DFT results

Formula	Method	G [GPa]	Young's modulus [GPa]	Poisson ratio	Mass density [g/cm^3]	Bulk modulus (K) [GPa]	A$_{U}$	expt.
cryolite-type Na$_{3}$VF$_{6}$	r2SCAN+U	26.3	67.7	0.29	3.15	52.3	0.29	density 3.09 g/cm³ (cryolite, powder)